Calculated properties

compound, space group, functional, remark, net moment per formula unit [μB]
tetragonal Ru4VSi3, "P4/mmm, No. 123", PBEsol, other calculations of this phase find no net moment, 0.93
orthorhombic In5CrTi, "Cmmm, No. 65", r²SCAN, -, 0.00
tetragonal LaAgOS, "P4/nmm, No. 129", r²SCAN+D4, -, 0.00
trigonal VCrRbCl6, "P-31c, No. 163", v2-sregTM, another spin order may be lower, 6.00
CsLi2VO4, Imm2, r²SCAN, -, 0.00
Fe11Co2Rh3, Pm-3m, r²SCAN, -, 37.69
tetragonal Fe9PdPt2, "P4/mmm, No. 123", TM, another spin order may be lower, 25.25
orthorhombic HfPbS3, "Pnma, No. 62", r²SCAN, -, 0.00
monoclinic Mg2V2O7 (magnesium pyrovanadate), "C2/m, No. 12", r²SCAN, -, 0.00
tetragonal Al4CoY2Ge2, "I4/mmm, No. 139", r²SCAN, -, 0.00
double perovskite TbKCs2Cl6, -, TASK, other calculations of this phase find no net moment, 6.0
AgRhP2S6, P-31c, r²SCAN, -, 0.00
CuGaO3, C2/m, r²SCAN+rVV10, -, 0.00
Ir12Co2Ni, I4/m, r²SCAN, another spin order may be lower, 6.09
LiBe2FeO4, R-3m, r²SCAN+U, the magnetic order is undecided, 5.00
monoclinic V6O7F5, "C2, No. 5", r²SCAN, -, 11.00